Calculated properties

## intermetallic IrPtCo₃Al₅ in P4mm, #99
BEEF-vdW results
volume of the unit cell: 127.7 Å³
number of atoms in the cell: 10
volume per atom: 12.77 Å³

## Y₆C₃OS₂ in C2/m, #12
r2SCAN results
volume of the unit cell (24 atoms): 429.8 Å³

## zinc ruthenium oxide (Zn₂Ru₂O₅) in C2/m, #12
r2SCAN results
volume of the unit cell: 385.2 Å³
number of atoms in the cell: 36
volume per atom: 10.70 Å³

## SnGe₅N₈ in Pm, #6
r2SCAN results
volume of the unit cell: 182.5 Å³
number of formula units Z: 1

## intermetallic MgMn₆Sn₆ in P6/mmm, #191
r2SCAN results
volume of the unit cell (Z = 1): 248.0 Å³

## cesium zirconium bismuth nitride (Cs₂Zr₂₇Bi₁₈N₁₈) in P3m1, #156
r2SCAN results
volume of the unit cell (65 atoms): 1468 Å³

## scandium aluminum silicide (ScAl₂Si₂) in P-3m1, #164
r2SCAN-L results
volume of the unit cell (5 atoms): 91.33 Å³

## cobalt palladium zirconium oxide (CoPdZrO₆) in Pca2₁, #29
r2SCAN+U results
volume of the unit cell: 726.5 Å³
number of atoms in the cell: 72

## intermetallic Ir₂ZnAl in I4/mmm, #139
HSE06 results
volume of the unit cell: 107.2 Å³
number of atoms in the cell: 8
volume per atom: 13.41 Å³

## intermetallic AgZnIn₂ in R-3m, #166
PBEsol results
volume of the unit cell (hexagonal axes, 12 atoms): 240.4 Å³

## intermetallic BaInBi in I4₁md, #109
PBEsol results
volume of the unit cell: 443.5 Å³
number of atoms in the cell: 12

## IrTeSe in Pnma, #62
r2SCAN results
volume of the unit cell (Z = 4): 261.7 Å³